## CuAgGaAlTe4 [C2]
DFT (PBEsol) results
unit cell volume: 452.4 Å³
number of formula units Z: 2

## Tl2AgRhCl6 [Fm-3m, #225]
r2SCAN meta-GGA results
unit cell volume: 992.3 Å³
number of atoms in the cell: 40

## ordered InP0.25As0.75 [Pm, #6]
GFN1-xTB (tight binding) results
unit cell volume: 221.1 Å³
number of atoms in the cell: 8

## Sc2InGaN4 [P4mm]
r2SCAN meta-GGA results
unit cell volume: 90.91 Å³
number of formula units Z: 1

## Cd7Al [P4/mmm, #123]
r2SCAN meta-GGA results
unit cell volume (8 atoms): 170.3 Å³

## GdAgAl [P21/m]
PBE+U results
unit cell volume (12 atoms): 266.8 Å³
volume per atom: 22.23 Å³

## PtMn [Pm-3m, #221]
DFT-LDA results
remark: not the ground state
unit cell volume (2 atoms): 28.16 Å³

## Ca3V2O7 [Cmc21, #36]
r2SCAN+U results
unit cell volume: 554.4 Å³
number of formula units Z: 4
volume per atom: 11.55 Å³

## C15H10ClN3O5 [P-1, #2]
r2SCAN+rVV10 results
unit cell volume: 684.8 Å³
number of atoms in the cell: 68

## ZrHfO4 [Cmmm]
MACE-MPA-0 (machine-learned potential) results
unit cell volume: 156.5 Å³
number of formula units Z: 2
volume per atom: 13.04 Å³

## KLi2PSe4 [I-42m, #121]
r2SCAN+rVV10 results
unit cell volume (16 atoms): 388.6 Å³

## Rb2Li2GeO4 [C2/m, #12]
MACE-MPA-0 (machine-learned potential) results
unit cell volume: 237.3 Å³
number of formula units Z: 2
volume per atom: 13.18 Å³

## Ag6PdBr12 [R-3]
r2SCAN+rVV10 results
unit cell volume (hexagonal axes, 57 atoms): 1493 Å³

## YCuMoWO8 [P1, #1]
DFT (PBEsol) results
unit cell volume: 150.9 Å³
number of formula units Z: 1
volume per atom: 12.57 Å³

## OsAl2 [I4/mmm, #139]
r2SCAN meta-GGA results
unit cell volume (6 atoms): 82.62 Å³
volume per atom: 13.77 Å³

## MgCdHg2Se4 [P3m1, #156]
r2SCAN+SOC results
unit cell volume: 227.3 Å³
number of formula units Z: 1
volume per atom: 28.41 Å³

## Ti2Ta2V6GaAl3C6 [P-6m2, #187]
r2SCAN meta-GGA results
unit cell volume: 240.6 Å³
number of formula units Z: 1

## SrCaMgH6 [P3m1, #156]
DFT (PBEsol) results
unit cell volume (Z = 1): 98.27 Å³
volume per atom: 10.92 Å³

## Er4Cu(C2O4)2(HPO3)4(OH)·7H2O [P1, #1]
r2SCANh results
unit cell volume (Z = 1): 615.6 Å³
volume per atom: 10.26 Å³

## Pt7Cu [Fm-3m, #225]
r2SCAN meta-GGA results
unit cell volume (32 atoms): 475.5 Å³

## ZrCu2Ni2Ga [Imm2, #44]
PET-OMat-S (machine-learned potential) results
unit cell volume (Z = 2): 162.1 Å³

## caesium sulphide [Fm-3m, #225]
r2SCAN meta-GGA results
unit cell volume (12 atoms): 543.4 Å³

## GaSc2AlN4 [Cm, #8]
DFT (PBEsol) results
unit cell volume: 161.4 Å³
number of formula units Z: 2

## BaAgSb [P63/mmc, #194]
mBEEF results
unit cell volume: 191.4 Å³
number of atoms in the cell: 6
volume per atom: 31.91 Å³